Q: What does r²SCAN+rVV10 give for monoclinic Pt<sub>2</sub>SnO<sub>6</sub> (C2/m) (temperature: 300 K)?
A: The intragrain lattice thermal conductivity along a for a grain size of 100 nm is 18 W/m·K, the lattice thermal conductivity κ<sub>L</sub> of an individual 100 nm crystallite along the b axis is 49 W/m·K and the c-axis lattice thermal conductivity of a single 100 nm grain is 15 W/m·K.

Q: What does r²SCAN+rVV10 give for trigonal AlSiTe<sub>3</sub> (P-31m) (temperature: 300 K)?
A: The intragrain lattice thermal conductivity along a for a grain size of 100 nm is 4.3 W/m·K, the lattice thermal conductivity κ<sub>L</sub> of an individual 100 nm crystallite along the b axis is 4.3 W/m·K and the c-axis lattice thermal conductivity of a single 100 nm grain is 0.55 W/m·K.

Task: estimate the r2SCAN result for monoclinic Mg<sub>2</sub>TaN<sub>3</sub> (C2/c) (temperature: 600 K).
Answer: intragrain lattice thermal conductivity along a for a grain size of 100 nm 6.7 W/m·K, lattice thermal conductivity κ<sub>L</sub> of an individual 100 nm crystallite along the b axis 3.8 W/m·K and c-axis lattice thermal conductivity of a single 100 nm grain 8.0 W/m·K

Q: What does r²SCAN+rVV10 give for monoclinic CuAsO<sub>4</sub> (C2/m) (temperature: 300 K)?
A: The intragrain lattice thermal conductivity along a for a grain size of 100 nm is 6.1 W/m·K, the lattice thermal conductivity κ<sub>L</sub> of an individual 100 nm crystallite along the b axis is 57 W/m·K and the c-axis lattice thermal conductivity of a single 100 nm grain is 18 W/m·K.

Task: estimate the r²SCAN+rVV10 result for rhombohedral TlTbSe<sub>2</sub> (R-3m) (temperature: 300 K).
Answer: intragrain lattice thermal conductivity along a for a grain size of 100 nm 1.4 W/m·K, lattice thermal conductivity κ<sub>L</sub> of an individual 100 nm crystallite along the b axis 1.4 W/m·K and c-axis lattice thermal conductivity of a single 100 nm grain 0.83 W/m·K

Task: estimate the r2SCAN result for trigonal BiAlTeO<sub>6</sub> (P312) (temperature: 600 K).
Answer: intragrain lattice thermal conductivity along a for a grain size of 100 nm 3.1 W/m·K, lattice thermal conductivity κ<sub>L</sub> of an individual 100 nm crystallite along the b axis 3.1 W/m·K and c-axis lattice thermal conductivity of a single 100 nm grain 2.3 W/m·K

Task: estimate the r²SCAN+U result for orthorhombic MnV<sub>2</sub>O<sub>5</sub> (Cmcm) (temperature: 300 K).
Answer: intragrain lattice thermal conductivity along a for a grain size of 100 nm 6.1 W/m·K, lattice thermal conductivity κ<sub>L</sub> of an individual 100 nm crystallite along the b axis 5.9 W/m·K and c-axis lattice thermal conductivity of a single 100 nm grain 6.2 W/m·K

Q: What does r2SCAN give for CdSiAsP (Cc) (at 600 K)?
A: The intragrain lattice thermal conductivity along a for a grain size of 100 nm is 2.1 W/m·K, the lattice thermal conductivity κ<sub>L</sub> of an individual 100 nm crystallite along the b axis is 1.8 W/m·K and the c-axis lattice thermal conductivity of a single 100 nm grain is 2.1 W/m·K.

Q: What does r²SCAN+U give for monoclinic VMoO<sub>5</sub> (Cm) (temperature: 600 K)?
A: The intragrain lattice thermal conductivity along a for a grain size of 100 nm is 2.2 W/m·K, the lattice thermal conductivity κ<sub>L</sub> of an individual 100 nm crystallite along the b axis is 5.3 W/m·K and the c-axis lattice thermal conductivity of a single 100 nm grain is 2.4 W/m·K.

Task: estimate the r2SCAN result for trigonal SrCa<sub>2</sub>S<sub>3</sub> (P-3m1) (temperature: 600 K).
Answer: intragrain lattice thermal conductivity along a for a grain size of 100 nm 3.7 W/m·K, lattice thermal conductivity κ<sub>L</sub> of an individual 100 nm crystallite along the b axis 3.7 W/m·K and c-axis lattice thermal conductivity of a single 100 nm grain 2.4 W/m·K

Task: estimate the r2SCAN result for monoclinic SrGeV<sub>2</sub>O<sub>8</sub> (C2/c) (temperature: 600 K).
Answer: intragrain lattice thermal conductivity along a for a grain size of 100 nm 1.4 W/m·K, lattice thermal conductivity κ<sub>L</sub> of an individual 100 nm crystallite along the b axis 2.1 W/m·K and c-axis lattice thermal conductivity of a single 100 nm grain 1.5 W/m·K

Task: estimate the r2SCAN result for orthorhombic KP<sub>4</sub>N<sub>7</sub> (Pnma) (temperature: 300 K).
Answer: intragrain lattice thermal conductivity along a for a grain size of 100 nm 6.4 W/m·K, lattice thermal conductivity κ<sub>L</sub> of an individual 100 nm crystallite along the b axis 5.7 W/m·K and c-axis lattice thermal conductivity of a single 100 nm grain 8.1 W/m·K